Simulation summary

When LaZn5 on 4H-SiC(000-1) is calculated with r2SCAN with HSE06 band edges (remark: this method failed its lab check), the φ_Bn is 2.32 eV and the φ_Bp is 0.82 eV. When Sc8CP3Se4 (space group R-3m, No. 166) is calculated with r²SCAN, the B_0 is 100 GPa. We ran r²SCAN on Sc4Pd2In5 (space group Pbam, No. 55) (spin-unpolarized) and found that its average volume per atom is 21 Å^3/atom. We ran r²SCAN on the (V_Ga–V_Sb) defect complex in GaSb and found that its metastable (−/0) CTL above the VBM is 0.28 eV and its metastable (2−/−) CTL above the VBM is 0.15 eV. We ran PBEsol on MgRuIn (space group Amm2) (-2.4% biaxial strain in the (001) plane) and found that its average volume per atom is 16 Å^3/atom. When bct In(101) on top of hexagonal Ho(0001), lattice match 4 is calculated with r2SCAN+rVV10, the ideal work of separation is 2.38 J m-2, the shortest interatomic distance across the interface is 3.11 Å and the contact potential difference Φ(In) − Φ(Ho) is 0.557 eV. We ran r2SCAN+rVV10 on Rb2U2SnTe6 (space group C2/m, No. 12) and found that its hole effective mass along [100] is 4.2 m_0. When Ni8GeSi7 (space group P-1, No. 2) (at T = 600 K) is calculated with r²SCAN, the median mean free path of heat carriers is 18 nm, the v_median of heat-carrying phonons is 3.8 km s⁻¹ and the median lifetime of heat-carrying phonons is 4.6 ps. We ran r2SCAN with the coupling to phonons on BaCaGa4 (space group P6/mmm, No. 191) (spin-orbit: if heavy) and found that its Sommerfeld constant from r2SCAN with any spin-orbit coupling correction included is 9.60 mJ/(mol K²). We ran r2SCAN+rVV10 on K4ZrTe4 (space group P42/nmc) and found that its convex hull distance ΔE_hull is 0.0 meV per atom, its E_coh per atom is 3.41 eV/atom, its density ρ is 3.38 g cm⁻³ and its SOC-corrected formation energy is -1.212 eV/atom. We ran r²SCAN on LaCrFe11 (space group Imm2, No. 44) and found that its iron 3d occupation number per atom is 6.7 and its Fe 3d-band center vs. E_F (occupied states) is -2.63 eV. When p-type conduction in Zr3Ni4Sb2As2 (space group I-42m, No. 121) is calculated with r2SCAN with spin–orbit coupling (remark: The undoped crystal's own electrons and holes change the coefficient by 10 μV/K or more up to 10¹⁸ per cm³ at 600 K and up to 10²⁰ at 900 K, and the second set's often at heavier doping and lower temperature too. Those values, of which some even have their sign reversed, hang on the gap, and on giving electrons and holes the same relaxation time. r2SCAN usually makes a gap too narrow. HSE06 gives these bands a gap of 0.75 eV), the maximum PF/τ at 300 K is 14 ×10¹⁰ W/(m K² s), the maximum PF/τ at 600 K is 31 ×10¹⁰ W/(m K² s) and the maximum PF/τ at 900 K is 39 ×10¹⁰ W/(m K² s). When the (110) surface of NiGa2O4 (space group Imma) is calculated with r2SCAN+U, the γ_surf is 1.6 J m-2. When K3VO3S (space group P2_1/m, No. 11) is calculated with r²SCAN, the b-axis hole effective mass is 6.3 m_0 and the hole eff. mass (13° from a) is 23 m_0. When p-type conduction in Mg3ZnS4 (space group P-43m, No. 215) is calculated with HSE06 with spin–orbit coupling, the maximum PF/τ at 300 K is 23 ×10¹⁰ W/(m K² s), the maximum PF/τ at 600 K is 62 ×10¹⁰ W/(m K² s) and the maximum PF/τ at 900 K is 90 ×10¹⁰ W/(m K² s). When Na5LuW4O16 (space group I4_1/a, No. 88) is calculated with r²SCAN, the elastic tensor component C11 is 96.1 GPa, the elastic tensor component C12 is 39.9 GPa, the elastic tensor component C13 is 41.4 GPa, the elastic tensor component C33 is 81.8 GPa, the elastic tensor component C44 is 22.8 GPa and the elastic tensor component C66 is 23.1 GPa. We ran r²SCAN on Gd4Al4O11 (space group Pm, No. 6) and found that its elastic tensor component C44 is 137 GPa, its elastic tensor component C55 is 95.3 GPa, its elastic tensor component C66 is 133 GPa, its elastic tensor component C15 is -4.5 GPa, its elastic tensor component C25 is -3.7 GPa and its elastic tensor component C35 is -0.1 GPa. We ran HSE06 with spin–orbit coupling on p-type conduction in HgCdS2 (space group P-4m2, No. 115) and found that its maximum PF/τ at 300 K is 15 ×10¹⁰ W/(m K² s), its maximum PF/τ at 600 K is 42 ×10¹⁰ W/(m K² s) and its maximum PF/τ at 900 K is 74 ×10¹⁰ W/(m K² s). When hexagonal C(0001) on top of tetragonal Sr4P2O(101) is calculated with r2SCAN+rVV10 (remark: this method failed a lab check: work of separation), the ideal work of separation is 0.468 J m-2. We ran r²SCAN on Sc6CO3N2 (space group C2/m, No. 12) and found that its scandium 3d occupation number per atom is 1.6, its Sc 3d-band center vs. E_F (occupied states) is -4.13 eV, its carbon 2p occupation number per atom is 3.5, its C 2p-band center vs. E_F (occupied states) is -2.89 eV, its oxygen 2p occupation number per atom is 5.0 and its O 2p-band center vs. E_F (occupied states) is -6.52 eV. When LaAcO2Te (space group I4mm, No. 107) (at T = 600 K) is calculated with r²SCAN, the frequency at 50% cumulative lattice thermal conductivity for 100 nm grains is 65 cm^-1 and the frequency at 90% cumulative lattice thermal conductivity for 100 nm grains is 334 cm^-1. When Ba4TiAs4 (space group P4_2/nmc, No. 137) is calculated with r2SCAN with spin–orbit coupling, the r2SCAN E_g w/ SOC is 0.86 eV. We ran HSE06 with spin–orbit coupling on n-type carriers in Rb2(H3PO4)(SeO4) (space group Pc, No. 7) and found that its absolute Seebeck coefficient S(T = 900 K) at doping level N = 1e+18 cm⁻³ is -574 uV/K, its absolute Seebeck coefficient S(T = 900 K) at doping level N = 1e+19 cm⁻³ is -376 uV/K, its absolute Seebeck coefficient S(T = 900 K) at doping level N = 1e+20 cm⁻³ is -189 uV/K and its absolute Seebeck coefficient S(T = 900 K) at doping level N = 1e+21 cm⁻³ is -46 uV/K. We ran r2SCAN+U on Ga2VO4 (space group Imma, No. 74) and found that its rms atomic displacement of gallium per Cartesian direction at 298 K is 0.061 Å, its rms atomic displacement of vanadium per Cartesian direction at 298 K is 0.060 Å and its rms atomic displacement of oxygen per Cartesian direction at 298 K is 0.068 Å.